Computed values

1. C14H12CdN4O5S2 (C2/c): r2SCAN+rVV10 EFG Vzz (Cd) 6.76 ×10²¹ V/m², asymmetry parameter of the electric field gradient at Cd 0.34, EFG Vzz (S) 21.1 ×10²¹ V/m², asymmetry parameter of the electric field gradient at S 0.25, magnitude of e²qQ/h at the S site 35.4 MHz, highest-frequency S NQR line 17.9 MHz
2. Ta3W/a-ZrO2 stack: r²SCAN (remark: a learned potential made the glass) workfunction of the detached gate metal 4.02 eV, work of adhesion Wad for rigid separation 3.68 J/m^2
3. ordered Y3AsTe0.5Se1.5 (C2/m): r2SCAN+rVV10 EFG Vzz (As) 1.08 ×10²¹ V/m², asymmetry parameter of the electric field gradient at As 0.08, magnitude of e²qQ/h at the As site 8.16 MHz, highest-frequency As NQR line 4.08 MHz, EFG Vzz (Te) -1.75 ×10²¹ V/m², asymmetry parameter of the electric field gradient at Te 0.09
4. YOF(0001) with a Zr(0001) overlayer: r2SCAN+rVV10 with HSE06 band edges n-type barrier height 1.85 eV
5. Bi2WO4(TeO3)2 (C2/c), 300 K: r2SCAN+rVV10 phonon thermal conductivity along the a axis 1.8 W/m-K, κ_lat (b axis) 2.1 W/m-K, lattice thermal conductivity κl in the c direction 2.1 W/m-K
6. Nb4Mo3Ru7 (P2/m): PBEsol density of states N(E) averaged over approximately EF ± 0.4 eV 0.710 states/eV per atom
7. AlGa5N6 (R3): PET-OMAD-S (machine-learned potential) V/N 11 Å³ per atom
8. ordered SrCu2Sb1.5As0.5 (P-4m2): r²SCAN ρ_calc 6.73 g/cm³
9. Li2Ba2CeS5 (C2/m): HSE06 computed minimum direct band gap 2.36 eV, computed band gap including spin-orbit coupling 2.06 eV, computed min. direct gap (incl. SOC) 2.25 eV
10. RbCrP2Se2S5 (C2): r2SCAN+rVV10 hole effective mass at 13° from the normal to the bc plane 2.5 m₀, hole effective mass at 13 degrees from the crystallographic c direction 3.2 m₀
11. KCeS2 (R-3m): r2SCAN+rVV10 E_above_hull 0.0 meV/atom, E_coh 5.00 eV/atom, ρ_calc 3.62 g/cm³
12. NbPt3 (P21/m): r²SCAN C11 434 GPa, C12 189 GPa, C13 193 GPa, C22 458 GPa, C23 172 GPa, C33 446 GPa